MgZnAlO₅B (Pbam); PBEsol; total spin moment 0.00 μB/formula unit
CuFe₂Ge (P4/mmm); r²SCAN; magnetic moment 0.00 μB per formula unit
AlCr₅V₆ (Immm); r²SCAN; net magnetic moment 1.08 μB per formula unit
Lu₂SrSe₄ (Pnma); r²SCAN; total spin moment 0.00 μB/formula unit